Compound  Symmetry  Case  Functional  Remark  Result
trigonal AgCr2K3O8  P-3m1  -  r2SCAN meta-GGA  -  K 3p orbital occupancy per atom 6.0; occupied K 3p band centre relative to the VBM -11.92 eV; Ag 4d orbital occupancy per atom 9.8; occupied Ag 4d band centre relative to the VBM -1.26 eV; Cr 3d orbital occupancy per atom 3.9; occupied Cr 3d band centre relative to the VBM -4.22 eV
RbMnP2O7  P21/c  -  HSE06 hybrid DFT  -  largest absolute integrated magnetization in any Mn atomic sphere 3.37 Bohr magnetons
Mg2HfZr  P21/m  -  r2SCAN meta-GGA  -  dip position in the reflection spectrum 700 nm; reflectivity at the dip wavelength 58 %
trigonal Cd6Hg2S7Se  P3m1  -1% biaxial strain in the (11-20) plane  PET-OMAD-S (machine-learned potential)  -  average volume per atom 25.1 Å³/atom
ScHfSb  I4/mmm  -  r2SCAN meta-GGA  -  average energy of a set of vacancies 1.75 eV
monoclinic N2PS2Y6  C2/m  -  r2SCAN meta-GGA  -  L* (CIELAB colour) 62; a* value 11; b* value 12; chroma in the CIE L*a*b* colour space 16
Cu2Te2O5Br2  P-4  -  r2SCAN+U  -  ΔE_hull 0.0 meV/atom; density 5.17 g cm⁻³; heat of formation with spin-orbit effects included -0.912 eV per atom
monoclinic DyLiO2  P2_1/c  -  r2SCAN meta-GGA  -  clamped-ion dielectric permittivity ε(∞) 3.49; vibrational part of the static dielectric constant 8.48; refractive index n 1.87; birefringence 0.032; reflectance in the transparent region below the gap 0.092; electronic polarizability volume 5.61 Å³ per formula unit
tetragonal AuHf2  I4/mmm  -  PBEsol+SOC  -  Tc with μ* = 0.10 0.19 K; Tc with μ* = 0.16 0.00 K
orthorhombic Ga2InN3  Cmc2_1  V_In  r2SCAN with HSE06 band edges  further charges may be stable  trap level Et − Ev (2-/3-) 2.03 eV; trap depth Ec − Et (2-/3-) 0.13 eV
monoclinic Ca2MnO8Ta2  C2/c  -  r2SCAN+U  -  elastic stiffness C11 152 GPa; elastic stiffness C12 85.9 GPa; elastic stiffness C13 75.8 GPa; elastic stiffness C22 158 GPa; elastic stiffness C23 112 GPa; elastic stiffness C33 251 GPa
hexagonal At2HLa  P6_3/mmc  -  r2SCAN+rVV10 shifted to the HSE06 gap  -  refractive index n (λ → ∞) 2.38; clamped-ion dielectric permittivity ε(∞) 5.67; n(589 nm) 2.52; long-wavelength birefringence 0.022; birefringence (λ = 589 nm) 0.019; Abbe number (νd) 14
monoclinic F8Ge3  P2_1/c  holes  HSE06+SOC  -  Seebeck coefficient S at room temperature and doping concentration 1e+18 cm⁻³ 662 μV K⁻¹; Seebeck coefficient S at room temperature and doping concentration 1e+19 cm⁻³ 464 μV K⁻¹; Seebeck coefficient S at room temperature and doping concentration 1e+20 cm⁻³ 267 μV K⁻¹; Seebeck coefficient S at room temperature and doping concentration 1e+21 cm⁻³ 91 μV K⁻¹
hexagonal Mo3N4W  P-6m2  +1.6% uniaxial strain along [11-20], other dimensions held  r2SCAN meta-GGA  without LO-TO splitting  highest optical phonon frequency at Γ 581 cm^-1
tetragonal PbPd6Th  P4/mmm  -  r2SCAN meta-GGA  -  reflectance (λ = 450 nm) 52 %; reflectance (λ = 550 nm) 56 %; reflectance (λ = 633 nm) 53 %; reflectance (λ = 650 nm) 53 %
hexagonal AgBiCa6Cu5P5  P-62m  -  r2SCAN meta-GGA  -  average volume per atom 19.9 Å³/atom
monoclinic C7H13NO4  Pc  -  r2SCAN+rVV10  -  ΔE_hull 185 meV/atom; cohesive energy per atom 4.44 eV per atom; density 1.49 g cm⁻³
Pa2Sn2Se7  Imm2  -  r2SCAN+rVV10  -  ΔE_hull 23 meV/atom; cohesive energy per atom 4.70 eV per atom; density 7.52 g cm⁻³; heat of formation with spin-orbit effects included -1.110 eV per atom
tetragonal CrCuO3SSr2  P4/nmm  at 300 K  r2SCAN meta-GGA  -  a-axis lattice thermal conductivity 2.8 W/(m K); κL,b 2.8 W/(m K); lattice thermal conductivity κl in the c direction 1.3 W/(m K)
rhombohedral CoMoTi3V3  R-3  -  MACE-MPA-0 (machine-learned potential)  -  lowest optical phonon frequency at Γ (imaginary shown as negative) 87.95 cm^-1
a-Al–La–O–N (32.9 at.% Al, 9.8 at.% La, 43.5 at.% O and 13.7 at.% N)  -  -  r2SCAN+rVV10  a learned potential made the glass  density 4.06 g cm⁻³
triclinic C13H15NO3  P-1  -  r2SCAN+rVV10  -  elastic stiffness C24 0.0 GPa; elastic stiffness C25 0.2 GPa; elastic stiffness C26 2.2 GPa; elastic stiffness C34 3.8 GPa; elastic stiffness C35 -5.8 GPa; elastic stiffness C36 0.7 GPa
Pd12Au3Sn  P4/mmm  -  r2SCAN meta-GGA  -  plasma energy ħω_p 4.66 eV; root mean square (RMS) electron velocity on the Fermi surface 3.65 ×10⁵ m/s; product of resistivity and mean free path 10.4 ×10⁻¹⁶ Ω m²; ħω_p,min 4.33 eV; largest principal value of ωp 4.81 eV; resistivity–mean free path product along the best axis 9.76 ×10⁻¹⁶ Ω m²
monoclinic O2Zr  -  Ge_Zr–Mg_Zr complex  PBE0  -  binding energy Eb (Ge_Zr^0 + Mg_Zr^2- ⇌ (Ge_Zr–Mg_Zr)^2-, positive if bound) 0.23 eV; binding energy Eb (Ge_Zr^2- + Mg_Zr^2- ⇌ (Ge_Zr–Mg_Zr)^4-, positive if bound) -0.37 eV